First-principles data

- PbSi₃Ge₄ (R3m, no. 160): r²SCAN volume of the unit cell (hexagonal axes, 24 atoms) 566.5 Å³, volume per atom 23.61 Å³
- ZnAsSe (P3̄m1, no. 164): OFR2 volume of the conventional unit cell (Z = 2) 150.7 Å³, volume per atom 25.12 Å³
- CoNi6Ga (P-6m2): r²SCAN unit-cell volume 346.6 Å³, number of formula units Z 4
- ZrTiAg8 (C2/m): HSE unit-cell volume 356.6 Å³, number of formula units Z 2
- HfWN₂O₂ (Pc, no. 7): PET-OMat-S (machine-learned potential) unit cell volume (12 atoms) 133.8 Å³
- TiTa₂CN₂ (P3̄m1, no. 164): AM05 unit-cell volume 61.80 Å³, number of atoms in the cell 6
- PbBi2HfO6 (R3): HSE unit cell volume (hexagonal axes) 476.9 Å³, number of atoms in the cell 30
- cubic antiperovskite Ca₃GeO (Pm3̄m, no. 221): GGA-PBE unit cell volume (Z = 1) 106.2 Å³
- Cu₃TiO₄ (P2/m, no. 10): r²SCAN+U unit-cell volume 92.16 Å³, number of atoms in the cell 8
- Pt₆B (C2/c, no. 15): r²SCAN unit-cell volume (28 atoms) 402.4 Å³
- V₂SiO₄ (Fddd, no. 70): r²SCAN+U unit cell volume (Z = 8) 608.7 Å³, volume per atom 10.87 Å³
- V₂WMo₂C₅ (R3̄m, no. 166): rev-vdW-DF2 unit cell volume (hexagonal axes) 296.1 Å³, number of atoms in the cell 30
- KAg₄NBr₂ (R3̄m, no. 166): GGA-PBEsol volume of the unit cell (hexagonal axes, 24 atoms) 537.1 Å³, volume per atom 22.38 Å³
- SrCaAu2Pb2 (P-3m1): r²SCAN volume of the conventional unit cell (6 atoms) 160.7 Å³, volume per atom 26.78 Å³
- InAl₂BSb₄ (Amm2, no. 38): PET-MAD-S 1.6 (machine-learned potential) conventional cell volume 442.4 Å³, number of formula units Z 2, volume per atom 27.65 Å³
- HgZnS₂ (R3m, no. 160): AM05 cell volume (hexagonal axes) 272.5 Å³, number of formula units Z 3, volume per atom 22.71 Å³
- Ba24FeZr5O36 (P1): r²SCAN conventional cell volume (66 atoms) 1205 Å³
- Rb2NaTlF6 (Fm-3m): r²SCAN volume of the conventional unit cell 680.0 Å³, number of formula units Z 4
- GeBi2Sb2Te7 (P-3m1): r²SCAN+rVV10 unit cell volume 390.6 Å³, number of formula units Z 1
- SrInO₆I (P312, no. 149): GGA-PBEsol cell volume 132.8 Å³, number of formula units Z 1, volume per atom 14.76 Å³
- ZrHfTiO (Immm, no. 71): MACE-MPA-0 (machine-learned potential) cell volume V (16 atoms) 259.6 Å³
- Sn₄SSe₇ (C2, no. 5): r²SCAN cell volume 770.2 Å³, number of atoms in the cell 24
- V6Mo3MnCr2 (Cmmm): r²SCAN unit cell volume (Z = 2) 316.1 Å³
- TiMnRh₄Zn₂ (P4/mmm, no. 123): r²SCAN unit cell volume 109.4 Å³, number of atoms in the cell 8
- MgSe₂ (P6₃/mmc, no. 194): LDA (remark: doubtful: the cell's symmetry or starting geometry may have kept it from a lower structure) volume of the conventional unit cell 127.0 Å³, number of formula units Z 2
- Ba3La4O9 (R3): r²SCAN unit-cell volume (hexagonal axes) 949.9 Å³, number of atoms in the cell 48, volume per atom 19.79 Å³
- CaRe₂O₈ (P4/nnc, no. 126): HSE volume of the conventional unit cell (22 atoms) 413.8 Å³
- Co₁₀Pd₅Ni (Pm, no. 6): GGA-PBEsol cell volume V 190.1 Å³, number of atoms in the cell 16
- zinc-blende BeSe: revTPSS unit cell volume 137.9 Å³, number of formula units Z 4
- Cs₄MgCdSe₄ (I222, no. 23): r²SCAN+rVV10 conventional cell volume 743.6 Å³, number of formula units Z 2
- GdCd₄O(BO₃)₃ (Cm, no. 8): vdW-DF-cx volume of the unit cell 430.9 Å³, number of formula units Z 2, volume per atom 11.97 Å³
- MgCoTi2O6 (R3): GGA-PBE unit cell volume (hexagonal axes) 312.8 Å³, number of formula units Z 3